| crystal | space group | system | method | remark | result |
|---|---|---|---|---|---|
| rhombohedral V3Ru2Fe2(0001) surface | R-3m, No. 166 | 5.9 Å film | GGA-PBEsol | doubtful | DOS within ~0.2 eV of E_F 0.944 states/eV per atom; DOS spin polarization near E_F -20.81 %; highest spin moment of any atom 1.904 μ_B |
| hexagonal TaPtCu | P-6m2, No. 187 | - | GGA-PBEsol | - | DOS within ~0.2 eV of E_F 0.567 states/eV per atom; mean Fermi speed 5.553 10⁵ m/s; modulus of rigidity (Hill average) 86.72 GPa; aggregate Young's modulus Y (VRH) 232.7 GPa; C11 404.3 GPa; C12 225.6 GPa |